Calculated properties

We ran an optimally tuned hybrid (PBE-based, with a spin-orbit correction) on monoclinic ordered Cd₀.₂₅Zn₀.₇₅CN₂ (space group #5) and found that its calculated excess of the least direct gap over the band gap, by the optimally tuned hybrid is 0.50 eV.